First-principles data

r2SCAN+rVV10 run on TiAlRbO4 (space group P6_3) finished: volume of the conventional unit cell = 234.9 Å³, number of atoms in the cell = 14, volume per atom = 16.78 Å³
DFT (r2SCAN) run on MnCoSe2 (space group R3m) finished: volume of the conventional unit cell (hexagonal axes) = 275.5 Å³, number of atoms in the cell = 12
DFT (LDA) run on Nb10C7 (space group C2/m) finished: volume of the conventional unit cell = 425.7 Å³, number of formula units Z = 2
PBE+D3(BJ) run on Ti3MoSe4Te3S (space group Pm) finished: volume of the conventional unit cell (12 atoms) = 259.4 Å³